DFT results

According to r2SCAN, CsNa₂RhCl₆ in R3̄, rhombohedral has a lowest optical phonon at the zone centre (negative if imaginary) of 37.82 cm⁻¹, a mean electronic relative permittivity of 2.616, a long-wavelength refractive index (mean over directions) of 1.618 and a birefringence (extraordinary less ordinary index) of -0.083.
According to r²SCAN with HSE06 band edges, the point defect Beᵢ in wurtzite beryllium telluride in P6₃mc, hexagonal (growth conditions giving the lowest defect formation energy) has a formation energy with Fermi level in mid gap of 3.83 eV.
At the r²SCAN+rVV10 with HSE06 band edges level, the point defect V_S in tungsten sulfide selenide in P3̄m1, trigonal shows a transition level above valence band (0/-1) of 1.17 eV and a transition level below conduction band (0/-1) of 0.22 eV.
At the r²SCAN+SOC level, p-type transport in Hg₂CdTe₃ in Cc, monoclinic (remark: The undoped crystal's own electrons and holes change the coefficient by 10 μV/K or more up to 10¹⁹ per cm³ at 300 K, up to 10¹⁹ at 600 K and up to 10²⁰ at 900 K, and the second set's often at heavier doping and lower temperature too. Those values, of which some even have their sign reversed, hang on the gap, and on giving electrons and holes the same relaxation time. r2SCAN can close a real gap. HSE06 gives these bands a gap of 0.18 eV) shows a highest power factor over relaxation time (with a coefficient of at least 100 microvolt per K, 600 K) of 13 ×10¹⁰ W/(m K² s).